First-principles data

compound; symmetry; method; inverse screening length [Å⁻¹]
RaPbSi; Pmn21; a fit to the RPA's screening (on r²SCAN's bands); 1.11
K₂GeSe₃; #2; a fit to the RPA's screening (on r²SCAN's bands); 1.15
Tl3TaS4; I-43m; a fit to the RPA's screening (on r²SCAN's bands); 1.19
CdAlSbTe; R3m; a fit to the RPA's screening (on r²SCAN's bands); 1.12
Mg₂TeO₅; #15; a fit to the RPA's screening (on r²SCAN's bands); 1.42
Ge(SO₄)₂; #15; a fit to the RPA's screening (on r²SCAN's bands); 1.41
Al₇O₃N₅; #160; a fit to the RPA's screening (on r²SCAN's bands); 1.41
ZnSiTeO₆; #149; a fit to the RPA's screening (on r²SCAN's bands); 1.50